Nb₄ZnC₂ (space group P6₃/mmc) by r2SCAN -> cell volume (14 atoms) 201.3 Å³
W₂S₃Se (space group Pm) by PBE+D3(BJ) -> cell volume (6 atoms) 107.9 Å³
Ta₂Te₂Se (space group C2/m) by r²SCAN+D3(BJ) -> cell volume 494.0 Å³, number of atoms in the cell 20
LaRu₂Al₃ (space group Cmcm) by r2SCAN -> cell volume (Z = 4) 445.4 Å³
CaPb₃Br₈ (space group R3̄m) by r²SCAN+rVV10 -> cell volume (hexagonal axes, 36 atoms) 1243 Å³, volume per atom 34.52 Å³
KBa4Bi3O (space group I4/mcm) by r²SCAN+rVV10 -> cell volume 1349 Å³, number of atoms in the cell 36
AgBe2GaTe4 (space group I-4) by HSE06+D3 -> cell volume 397.4 Å³, number of formula units Z 2
HfZr₃Pd₄Ge₄ (space group Cm) by r2SCAN -> cell volume 424.3 Å³, number of formula units Z 2
rhombohedral InSe by r²SCAN0 -> cell volume (hexagonal axes, Z = 6) 364.2 Å³
zincblende MgSe by MACE-MPA-0 (machine-learned potential) -> cell volume 216.7 Å³, number of formula units Z 4
ZrTi₂N₃ (space group P6̄m2) by r²SCAN+SOC -> cell volume (Z = 2) 124.2 Å³, volume per atom 10.35 Å³
SrNi₆Ge₄ (space group P6̄m2) by r2SCAN -> cell volume (11 atoms) 153.1 Å³
Pd₃Sn (space group R3̄m) by PBEsol -> cell volume (hexagonal axes) 188.6 Å³, number of formula units Z 3
Ti₂W₂CoPt₃Si₈ (space group C2/m) by SevenNet-0 (machine-learned potential) (remark: doubtful: it relaxed to a cell whose proportions differ from the given one's by over 8%) -> cell volume (Z = 2) 462.2 Å³, volume per atom 14.44 Å³
Sc₃ZnO (space group Pm3̄m) by MS0 -> cell volume 83.40 Å³, number of formula units Z 1
Na4TiO4 (space group P-1) by HSE06 -> cell volume (Z = 2) 252.7 Å³